{"formula": "MgCdSe2", "sg": "I-42d", "xc": "r²SCAN+rVV10", "vibrational contribution to the entropy at 50 K [J/(mol K)]": 25.2, "vibrational contribution to the entropy at 100 K [J/(mol K)]": 60.0, "vibrational contribution to the entropy at 200 K [J/(mol K)]": 113.6, "vibrational contribution to the entropy at 298 K [J/(mol K)]": 150.0, "vibrational contribution to the entropy at 600 K [J/(mol K)]": 217.6, "vibrational contribution to the entropy at 1000 K [J/(mol K)]": 268.0}
{"formula": "TiPdGe", "sg": "P-62m", "xc": "r²SCAN", "vibrational contribution to the entropy at 50 K [J/(mol K)]": 8.7, "vibrational contribution to the entropy at 100 K [J/(mol K)]": 30.9, "vibrational contribution to the entropy at 200 K [J/(mol K)]": 70.2, "vibrational contribution to the entropy at 298 K [J/(mol K)]": 97.2, "vibrational contribution to the entropy at 600 K [J/(mol K)]": 147.9, "vibrational contribution to the entropy at 1000 K [J/(mol K)]": 185.7}
{"formula": "MgScCrS4", "sg": "Imma, orthorhombic", "xc": "r²SCAN", "vibrational contribution to the entropy at 50 K [J/(mol K)]": 9.8, "vibrational contribution to the entropy at 100 K [J/(mol K)]": 42.0, "vibrational contribution to the entropy at 200 K [J/(mol K)]": 115.5, "vibrational contribution to the entropy at 298 K [J/(mol K)]": 173.6, "vibrational contribution to the entropy at 600 K [J/(mol K)]": 287.7, "vibrational contribution to the entropy at 1000 K [J/(mol K)]": 375.2}
{"formula": "CsCrP2O7", "sg": "P21/c, monoclinic", "xc": "r²SCAN+U", "vibrational contribution to the entropy at 50 K [J/(mol K)]": 20, "vibrational contribution to the entropy at 100 K [J/(mol K)]": 57, "vibrational contribution to the entropy at 200 K [J/(mol K)]": 132, "vibrational contribution to the entropy at 298 K [J/(mol K)]": 196, "vibrational contribution to the entropy at 600 K [J/(mol K)]": 343, "vibrational contribution to the entropy at 1000 K [J/(mol K)]": 471}
{"formula": "MgPdF6", "sg": "R-3, rhombohedral", "xc": "r²SCAN", "vibrational contribution to the entropy at 50 K [J/(mol K)]": 10.4, "vibrational contribution to the entropy at 100 K [J/(mol K)]": 41.6, "vibrational contribution to the entropy at 200 K [J/(mol K)]": 110.4, "vibrational contribution to the entropy at 298 K [J/(mol K)]": 168.0, "vibrational contribution to the entropy at 600 K [J/(mol K)]": 291.2, "vibrational contribution to the entropy at 1000 K [J/(mol K)]": 388.8}
{"formula": "CuNi2TeO6", "sg": "P1, triclinic", "xc": "r²SCAN+U", "vibrational contribution to the entropy at 50 K [J/(mol K)]": 8, "vibrational contribution to the entropy at 100 K [J/(mol K)]": 38, "vibrational contribution to the entropy at 200 K [J/(mol K)]": 113, "vibrational contribution to the entropy at 298 K [J/(mol K)]": 180, "vibrational contribution to the entropy at 600 K [J/(mol K)]": 330, "vibrational contribution to the entropy at 1000 K [J/(mol K)]": 451}
{"formula": "PtSbS", "sg": "P213", "xc": "r²SCAN", "vibrational contribution to the entropy at 50 K [J/(mol K)]": 13.2, "vibrational contribution to the entropy at 100 K [J/(mol K)]": 38.4, "vibrational contribution to the entropy at 200 K [J/(mol K)]": 79.2, "vibrational contribution to the entropy at 298 K [J/(mol K)]": 106.5, "vibrational contribution to the entropy at 600 K [J/(mol K)]": 157.2, "vibrational contribution to the entropy at 1000 K [J/(mol K)]": 195.3}
{"formula": "beta-CrPO4", "sg": "Cmcm", "xc": "r²SCAN+U", "vibrational contribution to the entropy at 50 K [J/(mol K)]": 1.8, "vibrational contribution to the entropy at 100 K [J/(mol K)]": 11.4, "vibrational contribution to the entropy at 200 K [J/(mol K)]": 43.2, "vibrational contribution to the entropy at 298 K [J/(mol K)]": 75.6, "vibrational contribution to the entropy at 600 K [J/(mol K)]": 154.2, "vibrational contribution to the entropy at 1000 K [J/(mol K)]": 223.2}
{"formula": "Sr4Cu2Fe3O8Se2", "sg": "I4/mmm, tetragonal", "xc": "r²SCAN", "vibrational contribution to the entropy at 50 K [J/(mol K)]": 49, "vibrational contribution to the entropy at 100 K [J/(mol K)]": 163, "vibrational contribution to the entropy at 200 K [J/(mol K)]": 369, "vibrational contribution to the entropy at 298 K [J/(mol K)]": 522, "vibrational contribution to the entropy at 600 K [J/(mol K)]": 826, "vibrational contribution to the entropy at 1000 K [J/(mol K)]": 1062}
{"formula": "Lu2Mo3O12", "sg": "C2/c, monoclinic", "xc": "r²SCAN", "vibrational contribution to the entropy at 50 K [J/(mol K)]": 29, "vibrational contribution to the entropy at 100 K [J/(mol K)]": 97, "vibrational contribution to the entropy at 200 K [J/(mol K)]": 235, "vibrational contribution to the entropy at 298 K [J/(mol K)]": 348, "vibrational contribution to the entropy at 600 K [J/(mol K)]": 595, "vibrational contribution to the entropy at 1000 K [J/(mol K)]": 799}
{"formula": "boron subarsenide (B6As)", "xc": "r²SCAN", "vibrational contribution to the entropy at 50 K [J/(mol K)]": 0.7, "vibrational contribution to the entropy at 100 K [J/(mol K)]": 6.3, "vibrational contribution to the entropy at 200 K [J/(mol K)]": 28.0, "vibrational contribution to the entropy at 298 K [J/(mol K)]": 54.6, "vibrational contribution to the entropy at 600 K [J/(mol K)]": 135.1, "vibrational contribution to the entropy at 1000 K [J/(mol K)]": 212.8}
{"formula": "Zn4OS3", "sg": "P-43m, cubic", "xc": "r²SCAN", "vibrational contribution to the entropy at 50 K [J/(mol K)]": 21.6, "vibrational contribution to the entropy at 100 K [J/(mol K)]": 68.0, "vibrational contribution to the entropy at 200 K [J/(mol K)]": 156.0, "vibrational contribution to the entropy at 298 K [J/(mol K)]": 222.4, "vibrational contribution to the entropy at 600 K [J/(mol K)]": 352.8, "vibrational contribution to the entropy at 1000 K [J/(mol K)]": 452.0}
{"formula": "CrNb2O6", "sg": "C2/c, monoclinic", "xc": "r²SCAN+U", "vibrational contribution to the entropy at 50 K [J/(mol K)]": 9.0, "vibrational contribution to the entropy at 100 K [J/(mol K)]": 38.7, "vibrational contribution to the entropy at 200 K [J/(mol K)]": 107.1, "vibrational contribution to the entropy at 298 K [J/(mol K)]": 168.3, "vibrational contribution to the entropy at 600 K [J/(mol K)]": 301.5, "vibrational contribution to the entropy at 1000 K [J/(mol K)]": 410.4}
{"formula": "TiFe6Ge6", "sg": "P6/mmm, hexagonal", "xc": "r²SCAN", "vibrational contribution to the entropy at 50 K [J/(mol K)]": 21, "vibrational contribution to the entropy at 100 K [J/(mol K)]": 100, "vibrational contribution to the entropy at 200 K [J/(mol K)]": 259, "vibrational contribution to the entropy at 298 K [J/(mol K)]": 373, "vibrational contribution to the entropy at 600 K [J/(mol K)]": 590, "vibrational contribution to the entropy at 1000 K [J/(mol K)]": 754}
{"formula": "HoScO3", "sg": "Pnma", "xc": "r²SCAN", "vibrational contribution to the entropy at 50 K [J/(mol K)]": 8.0, "vibrational contribution to the entropy at 100 K [J/(mol K)]": 26.0, "vibrational contribution to the entropy at 200 K [J/(mol K)]": 66.5, "vibrational contribution to the entropy at 298 K [J/(mol K)]": 102.0, "vibrational contribution to the entropy at 600 K [J/(mol K)]": 178.0, "vibrational contribution to the entropy at 1000 K [J/(mol K)]": 239.0}
{"formula": "ZnInPS", "sg": "R3m, rhombohedral", "xc": "r²SCAN", "vibrational contribution to the entropy at 50 K [J/(mol K)]": 16.0, "vibrational contribution to the entropy at 100 K [J/(mol K)]": 44.0, "vibrational contribution to the entropy at 200 K [J/(mol K)]": 91.6, "vibrational contribution to the entropy at 298 K [J/(mol K)]": 126.4, "vibrational contribution to the entropy at 600 K [J/(mol K)]": 192.4, "vibrational contribution to the entropy at 1000 K [J/(mol K)]": 242.4}
{"formula": "BaGdAgS3", "sg": "Cmcm, orthorhombic", "xc": "r²SCAN+rVV10", "vibrational contribution to the entropy at 50 K [J/(mol K)]": 30.6, "vibrational contribution to the entropy at 100 K [J/(mol K)]": 83.4, "vibrational contribution to the entropy at 200 K [J/(mol K)]": 164.4, "vibrational contribution to the entropy at 298 K [J/(mol K)]": 219.0, "vibrational contribution to the entropy at 600 K [J/(mol K)]": 320.4, "vibrational contribution to the entropy at 1000 K [J/(mol K)]": 396.0}
{"formula": "Cd4Be3Si3O12Se", "sg": "P-43n, cubic", "xc": "r²SCAN", "vibrational contribution to the entropy at 50 K [J/(mol K)]": 39, "vibrational contribution to the entropy at 100 K [J/(mol K)]": 122, "vibrational contribution to the entropy at 200 K [J/(mol K)]": 281, "vibrational contribution to the entropy at 298 K [J/(mol K)]": 416, "vibrational contribution to the entropy at 600 K [J/(mol K)]": 729, "vibrational contribution to the entropy at 1000 K [J/(mol K)]": 998}
{"formula": "Ba2Cu(OH)6", "sg": "P21/c, monoclinic", "xc": "r²SCAN", "vibrational contribution to the entropy at 50 K [J/(mol K)]": 27, "vibrational contribution to the entropy at 100 K [J/(mol K)]": 82, "vibrational contribution to the entropy at 200 K [J/(mol K)]": 188, "vibrational contribution to the entropy at 298 K [J/(mol K)]": 272, "vibrational contribution to the entropy at 600 K [J/(mol K)]": 454, "vibrational contribution to the entropy at 1000 K [J/(mol K)]": 610}
{"formula": "orthorhombic Sr2Ge", "sg": "Pnma", "xc": "r²SCAN", "vibrational contribution to the entropy at 50 K [J/(mol K)]": 22.8, "vibrational contribution to the entropy at 100 K [J/(mol K)]": 58.5, "vibrational contribution to the entropy at 200 K [J/(mol K)]": 105.3, "vibrational contribution to the entropy at 298 K [J/(mol K)]": 134.1, "vibrational contribution to the entropy at 600 K [J/(mol K)]": 185.7, "vibrational contribution to the entropy at 1000 K [J/(mol K)]": 223.8}
{"formula": "FeInTeO6", "sg": "P42nm, tetragonal", "xc": "r²SCAN+U", "vibrational contribution to the entropy at 50 K [J/(mol K)]": 7.2, "vibrational contribution to the entropy at 100 K [J/(mol K)]": 34.2, "vibrational contribution to the entropy at 200 K [J/(mol K)]": 99.0, "vibrational contribution to the entropy at 298 K [J/(mol K)]": 158.4, "vibrational contribution to the entropy at 600 K [J/(mol K)]": 290.7, "vibrational contribution to the entropy at 1000 K [J/(mol K)]": 399.6}
{"formula": "LiCo5S8", "sg": "F-43m", "xc": "r²SCAN", "vibrational contribution to the entropy at 50 K [J/(mol K)]": 14, "vibrational contribution to the entropy at 100 K [J/(mol K)]": 66, "vibrational contribution to the entropy at 200 K [J/(mol K)]": 200, "vibrational contribution to the entropy at 298 K [J/(mol K)]": 311, "vibrational contribution to the entropy at 600 K [J/(mol K)]": 535, "vibrational contribution to the entropy at 1000 K [J/(mol K)]": 710}
{"formula": "CuScOTe", "sg": "P4/nmm, tetragonal", "xc": "r²SCAN", "vibrational contribution to the entropy at 50 K [J/(mol K)]": 16.8, "vibrational contribution to the entropy at 100 K [J/(mol K)]": 46.8, "vibrational contribution to the entropy at 200 K [J/(mol K)]": 94.4, "vibrational contribution to the entropy at 298 K [J/(mol K)]": 128.4, "vibrational contribution to the entropy at 600 K [J/(mol K)]": 193.6, "vibrational contribution to the entropy at 1000 K [J/(mol K)]": 243.6}
{"formula": "Mg2Cd3Se5", "sg": "I-4m2, tetragonal", "xc": "r²SCAN+rVV10", "vibrational contribution to the entropy at 50 K [J/(mol K)]": 67, "vibrational contribution to the entropy at 100 K [J/(mol K)]": 158, "vibrational contribution to the entropy at 200 K [J/(mol K)]": 295, "vibrational contribution to the entropy at 298 K [J/(mol K)]": 386, "vibrational contribution to the entropy at 600 K [J/(mol K)]": 555, "vibrational contribution to the entropy at 1000 K [J/(mol K)]": 682}
{"formula": "Sc3SbTe2", "sg": "Immm", "xc": "r²SCAN+rVV10", "vibrational contribution to the entropy at 50 K [J/(mol K)]": 29.4, "vibrational contribution to the entropy at 100 K [J/(mol K)]": 86.4, "vibrational contribution to the entropy at 200 K [J/(mol K)]": 172.2, "vibrational contribution to the entropy at 298 K [J/(mol K)]": 228.0, "vibrational contribution to the entropy at 600 K [J/(mol K)]": 330.6, "vibrational contribution to the entropy at 1000 K [J/(mol K)]": 406.2}
{"formula": "Tl2B12H12", "sg": "Fm-3, cubic", "xc": "r²SCAN", "vibrational contribution to the entropy at 50 K [J/(mol K)]": 70, "vibrational contribution to the entropy at 100 K [J/(mol K)]": 130, "vibrational contribution to the entropy at 200 K [J/(mol K)]": 211, "vibrational contribution to the entropy at 298 K [J/(mol K)]": 289, "vibrational contribution to the entropy at 600 K [J/(mol K)]": 533, "vibrational contribution to the entropy at 1000 K [J/(mol K)]": 783}
{"formula": "Sr(OH)I", "sg": "Pnma", "xc": "r²SCAN", "vibrational contribution to the entropy at 50 K [J/(mol K)]": 24.4, "vibrational contribution to the entropy at 100 K [J/(mol K)]": 54.0, "vibrational contribution to the entropy at 200 K [J/(mol K)]": 96.4, "vibrational contribution to the entropy at 298 K [J/(mol K)]": 126.4, "vibrational contribution to the entropy at 600 K [J/(mol K)]": 185.6, "vibrational contribution to the entropy at 1000 K [J/(mol K)]": 231.2}
{"formula": "Zr3Fe2Si3", "sg": "Cmcm", "xc": "r²SCAN", "vibrational contribution to the entropy at 50 K [J/(mol K)]": 9.6, "vibrational contribution to the entropy at 100 K [J/(mol K)]": 50.4, "vibrational contribution to the entropy at 200 K [J/(mol K)]": 136.8, "vibrational contribution to the entropy at 298 K [J/(mol K)]": 204.0, "vibrational contribution to the entropy at 600 K [J/(mol K)]": 334.4, "vibrational contribution to the entropy at 1000 K [J/(mol K)]": 434.4}
{"formula": "AgPtSbO6", "sg": "P-31c", "xc": "r²SCAN", "vibrational contribution to the entropy at 50 K [J/(mol K)]": 15.3, "vibrational contribution to the entropy at 100 K [J/(mol K)]": 48.6, "vibrational contribution to the entropy at 200 K [J/(mol K)]": 118.8, "vibrational contribution to the entropy at 298 K [J/(mol K)]": 180.0, "vibrational contribution to the entropy at 600 K [J/(mol K)]": 314.1, "vibrational contribution to the entropy at 1000 K [J/(mol K)]": 423.0}
{"formula": "TmCoIn5", "sg": "P4/mmm, tetragonal", "xc": "r²SCAN", "vibrational contribution to the entropy at 50 K [J/(mol K)]": 42.0, "vibrational contribution to the entropy at 100 K [J/(mol K)]": 119.0, "vibrational contribution to the entropy at 200 K [J/(mol K)]": 224.7, "vibrational contribution to the entropy at 298 K [J/(mol K)]": 291.2, "vibrational contribution to the entropy at 600 K [J/(mol K)]": 411.6, "vibrational contribution to the entropy at 1000 K [J/(mol K)]": 499.8}
{"formula": "LuYO2(O2)", "sg": "Cm, monoclinic", "xc": "r²SCAN", "vibrational contribution to the entropy at 50 K [J/(mol K)]": 6.6, "vibrational contribution to the entropy at 100 K [J/(mol K)]": 27.0, "vibrational contribution to the entropy at 200 K [J/(mol K)]": 75.0, "vibrational contribution to the entropy at 298 K [J/(mol K)]": 117.6, "vibrational contribution to the entropy at 600 K [J/(mol K)]": 208.8, "vibrational contribution to the entropy at 1000 K [J/(mol K)]": 282.0}
{"formula": "RhSbO4", "sg": "I41md, tetragonal", "xc": "r²SCAN", "vibrational contribution to the entropy at 50 K [J/(mol K)]": 3.6, "vibrational contribution to the entropy at 100 K [J/(mol K)]": 19.8, "vibrational contribution to the entropy at 200 K [J/(mol K)]": 61.2, "vibrational contribution to the entropy at 298 K [J/(mol K)]": 98.4, "vibrational contribution to the entropy at 600 K [J/(mol K)]": 184.8, "vibrational contribution to the entropy at 1000 K [J/(mol K)]": 256.8}